Computed values

Calculations on SrPdZnAsSb (space group #129) with r2SCAN meta-GGA yield a conventional cell volume of 223.0 Å³ and a number of formula units Z of 2.
With DFT (PBEsol), we obtain for Pd4S (tetrapalladium sulfide) (space group #114) a conventional cell volume (Z = 2) of 144.2 Å³.
With DFT (PBE), we obtain for Nb6Mn16Ge7 (space group #225) a unit cell volume of 1557 Å³ and a number of formula units Z of 4.
With r2SCAN meta-GGA, we obtain for WTiAl10 (space group #149) a unit-cell volume (Z = 1) of 185.9 Å³.
Calculations on SrMg2Sb2 (space group #164) with r2SCAN meta-GGA yield a unit cell volume (Z = 1) of 151.9 Å³ and a volume per atom of 30.39 Å³.
Calculations on Rb2LaBiS4 (space group #10) with r2SCAN meta-GGA yield a conventional cell volume (8 atoms) of 238.9 Å³.
Calculations on Co6Ga5Ge (space group #65) with r2SCAN meta-GGA (remark: doubtful) yield a unit cell volume of 279.5 Å³ and a number of formula units Z of 2.
With DFT (PBE), we obtain for CdAuI3 (space group I4122) a conventional cell volume (40 atoms) of 5635 Å³.
With r2SCAN meta-GGA, we obtain for Tb3Ni19B10 (space group #12) a unit cell volume of 649.0 Å³, a number of atoms in the cell of 64 and a volume per atom of 10.14 Å³.
With DFT (PBE), we obtain for Cs2SrTl4Bi2 (space group #139) a conventional cell volume of 779.6 Å³, a number of formula units Z of 2 and a volume per atom of 43.31 Å³.
Calculations on B5N2PAs2 (space group #160) with DFT (PBEsol) yield a cell volume (hexagonal axes) of 302.9 Å³ and a number of formula units Z of 3.
With r²SCAN+D3(BJ), we obtain for InTe (indium monotelluride) (space group #160) a cell volume (hexagonal axes) of 426.6 Å³, a number of formula units Z of 6 and a volume per atom of 35.55 Å³.